First-principles data

We ran derived from HSE06 under pressure (with r2SCAN+rVV10's cells and pressures) on rubidium lithium gallium bromide (Rb2LiGaBr6) [No. 225] and found that its size of the slope of the HSE06 band gap with the logarithm of the volume is 0.43 eV.